* Ga1 P1 Ti2 (space group #166): PET-MAD-S 1.6 (machine-learned potential) unit-cell volume (hexagonal axes, 12 atoms) 194.6 Å³
* Hg1 Li2 Se3 Si1 Te1 (space group #8): PET-OMat-S (machine-learned potential) volume of the unit cell (16 atoms) 419.5 Å³
* Ba4 Pd2 Pt1 (space group #122): r²SCAN unit cell volume (Z = 4) 929.9 Å³, volume per atom 33.21 Å³
* Ba1 Bi1 Sc1 (space group #139): r2SCAN+rVV10 unit cell volume 409.9 Å³, number of formula units Z 4, volume per atom 34.16 Å³
* Eu1 O6 Ra1 Zr2 (space group #123): r²SCAN cell volume V 147.4 Å³, number of atoms in the cell 10
* Br3 Cs1 Hg1 (space group #15): r2SCAN+rVV10 unit-cell volume (60 atoms) 2158 Å³
* Cs2AgCmI6 (space group #225): r2SCAN+rVV10 cell volume V (40 atoms) 1752 Å³
* strontium monosilicide (space group #166): LDA unit cell volume (hexagonal axes) 343.7 Å³, number of atoms in the cell 12
* Ba2N2F (space group C2/c): GGA-PBEsol unit cell volume (20 atoms) 386.2 Å³, volume per atom 19.31 Å³
* Ge1 Hg1 In2 N4 (space group #121): r²SCAN conventional cell volume 232.5 Å³, number of atoms in the cell 16
* alpha-ThSi2-type lanthanum disilicide: GGA-PBE cell volume V (Z = 4) 260.9 Å³
* TiMnGaC (space group P63mc): r²SCAN (remark: doubtful) volume of the unit cell (Z = 2) 99.11 Å³, volume per atom 12.39 Å³